Simulation summary

r2SCAN+rVV10 gives Al<sub>2</sub>TlRbTe<sub>4</sub> (I422) a lowest zone-center optical phonon frequency of 18 cm-1, a frequency of the highest optical mode at the Γ point (LO–TO splitting included) of 342 cm-1 and an average polar-mode frequency ⟨ω⟩ of 20 cm-1.
PET-MAD-S 1.6 (machine-learned potential) gives YKO<sub>2</sub> (R-3m) a volume per atom of 16.1 Å3/atom.
r2SCAN meta-GGA gives MnCo<sub>3</sub>S<sub>4</sub> (Pm) a maximum local magnetic moment of 4.03 μB and a magnetic polarization J of 0.15 T.
AM05 gives MoRu2Al (Fm-3m) a D(E) averaged from about 0.2 eV below to about 0.2 eV above E<sub>F</sub> of 1.117 states/eV per atom and an average Fermi velocity of 2.338 10⁵ m/s.
DFT (PBEsol) predicts that HfB<sub>2</sub> (hafnium diboride) (P6/mmm) (same cell size and shape as TiB<sub>2</sub>) has an average nearest-neighbor distance of 1.949 Å and an average distance from the Hf site to its 12 nearest neighbors of 2.361 Å.
r2SCAN meta-GGA predicts that MoRuTi<sub>2</sub> (P4/mmm) has a lowest zone-centre optic mode frequency (negative when imaginary) of 147.9 cm-1, a phonon resistivity ρ<sub>ph</sub> perpendicular to c at T = 300 K of 11.05 micro-ohm cm, a phonon contribution to the c-axis resistivity at 300 K of 12.92 micro-ohm cm, an electron-phonon mass enhancement parameter λ of 0.478 and an electron mean free path (EMFP) at 300 K of 6.892 nm.
DFT (PBEsol) predicts that Zn<sub>3</sub>CdSeTe<sub>3</sub> (P3m1) (at 3 GPa) has a computed E<sub>g</sub>^dir of 0.290 eV.
r2SCAN+rVV10 predicts that half-Heusler yttrium platinum antimonide has a computed Kane energy at the minimum direct band gap of 9.04 eV and a computed offset of the absorption edge above E<sub>g</sub> of 0.12 eV.
r2SCAN+rVV10 predicts that Mn<sub>4</sub>F<sub>15</sub> (C2) has a computed direct gap E<sub>g</sub>^dir of 0.16 eV.
DD-r2SCANH with spin-orbit coupling predicts that GeF<sub>3</sub> (P2<sub>1</sub>/c) has a computed bandgap of 7.81 eV.
r2SCAN meta-GGA gives TiSi<sub>3</sub>C<sub>4</sub> (P-4m2) (+2% (001) biaxial strain) a computed E<sub>g</sub>^dir of 1.716 eV.
DFT (PBEsol) gives the (010) surface of PtPdGeSi (P21/m) (3.6 Å film) a work function φ of 4.76 eV.
r2SCAN+U gives TiAlAc<sub>2</sub>O<sub>6</sub> (R-3) a volume per atom of 12.3 Å3/atom.
DFT (PBE) gives CuCaSb (P6<sub>3</sub>/mmc) an E<sub>form</sub> of -0.68 eV atom⁻¹.
DD-r2SCANH gives Sc<sub>4</sub>N<sub>2</sub>S<sub>3</sub> (C2/m) a computed bandgap of 2.65 eV.
rev-vdW-DF2 predicts that a sheet of Ge2SSe (P21/m) (2 layers) has a cleavage energy of 0.48 J/m^2.
r2SCAN meta-GGA predicts that BeBaSiO<sub>4</sub> (Cm) has a static dielectric constant of 9.1.
DFT (PBE) predicts that orthorhombic zinc silicon nitride (Pna2<sub>1</sub>) (+1% (010) biaxial strain) has a static dielectric constant of 10.3.
r2SCAN+rVV10 gives Mg<sub>3</sub>PoSe<sub>2</sub> (Cmc2<sub>1</sub>) a theoretical density of 4.19 g/cc, a formation energy ΔE<sub>cp</sub> relative to the most competing phases of 26 meV per atom and a cohesive energy E<sub>c</sub> of 3.42 eV atom⁻¹.
DFT (PBEsol) gives anti-CdI2-type Ti2O (P-3m1) a basal-plane resistivity scaling figure of merit (ρ<sub>0λ</sub>) of 22.37 10⁻¹⁶ Ω m² and an out-of-plane (c-axis) ρλ product of 10.46 10⁻¹⁶ Ω m².
DD-r2SCANH with spin-orbit coupling predicts that B1 yttrium mononitride has an offset of the lowest direct gap above the band gap computed with DD-r²SCANH of 0.39 eV.
rSCAN predicts that Li<sub>3</sub>NaI<sub>4</sub> (Pm-3m) has an incompressibility of 19 GPa.
a learned potential, harmonic, on a structure that the potential relaxed and DFT didn't gives Na<sub>2</sub>KB<sub>3</sub>O<sub>6</sub> (P-1) (element: Na) a lowest zone-center optical phonon frequency (MLIP, imaginary shown as negative) of 72 cm-1, a highest Γ-point phonon frequency without LO-TO splitting (machine-learning potential) of 1575 cm-1, a lowest vibrational wavenumber among modes that double the unit cell (machine-learned force field, negative when imaginary) of 40 cm-1, a largest imaginary phonon frequency from a machine-learning potential (given as negative, 0 if none) of 0 cm-1, an upper limit of the phonon spectrum predicted by an ML potential of 1581 cm-1 and an average phonon frequency from a machine-learning interatomic potential of 527 cm-1.
DFT (PBEsol) gives Heusler LiPd2Ge (Fm-3m) (-1% uniaxial strain along [001]) a lowest zone-centre optic mode frequency (negative when imaginary) of 126.3 cm-1.